First-principles data

* TiGa<sub>2</sub>Al in I-4m2: r2SCAN meta-GGA imaginary part of the interband dielectric function at 0.5 eV 20, imaginary part of the interband dielectric function at 0.75 eV 17, imaginary part of the interband dielectric function at 1 eV 11, imaginary part of the interband dielectric function at 1.25 eV 12, imaginary part of the interband dielectric function at 1.5 eV 20, imaginary part of the interband dielectric function at 2 eV 20
* Ag2AuZn in I4/mmm: r2SCAN meta-GGA imaginary part of the interband dielectric function at 0.5 eV 84, imaginary part of the interband dielectric function at 0.75 eV 54, imaginary part of the interband dielectric function at 1 eV 30, imaginary part of the interband dielectric function at 1.25 eV 14, imaginary part of the interband dielectric function at 1.5 eV 7.8, imaginary part of the interband dielectric function at 2 eV 2.8
* CaPd12B4 in Im-3: r2SCAN meta-GGA imaginary part of the interband dielectric function at 0.5 eV 76, imaginary part of the interband dielectric function at 0.75 eV 37, imaginary part of the interband dielectric function at 1 eV 25, imaginary part of the interband dielectric function at 1.25 eV 23, imaginary part of the interband dielectric function at 1.5 eV 24, imaginary part of the interband dielectric function at 2 eV 21
* Y<sub>3</sub>Cu<sub>2</sub>Ga<sub>4</sub> in C2/m: r2SCAN meta-GGA imaginary part of the interband dielectric function at 3 eV 9.9, imaginary part of the interband dielectric function at 5 eV 9.7